[DFT-r2SCAN] tetragonal CaTi2Ir2 (No. 139): real part of the dielectric function at 633 nm = 3.3, imaginary dielectric function ε_2(633 nm) = 14
[DFT-r2SCAN] tetragonal Ba2Pt4In3Bi (No. 115): real part of the dielectric function at 633 nm = -11, imaginary dielectric function ε_2(633 nm) = 12
[DFT-r2SCAN] tetragonal VNiGa2 (No. 123): real part of the dielectric function at 633 nm = 2.9, imaginary dielectric function ε_2(633 nm) = 31
[DFT-r2SCAN] orthorhombic TiPt2Cu (No. 59): real part of the dielectric function at 633 nm = 7.7, imaginary dielectric function ε_2(633 nm) = 28
[DFT-r2SCAN] SrMg2Zn2Sn2 (R-3m): real part of the dielectric function at 633 nm = 7.5, imaginary dielectric function ε_2(633 nm) = 27
[DFT-r2SCAN] SrRhSn3 (I4mm): real part of the dielectric function at 633 nm = -0.01, imaginary dielectric function ε_2(633 nm) = 15
[DFT-r2SCAN] cubic Ba2BiIrO6 (No. 225): real part of the dielectric function at 633 nm = 7.7, imaginary dielectric function ε_2(633 nm) = 0.29
[r²SCAN+rVV10] rhombohedral CsYbS2 (No. 166): real part of the dielectric function at 633 nm = 4.3, imaginary dielectric function ε_2(633 nm) = 1.1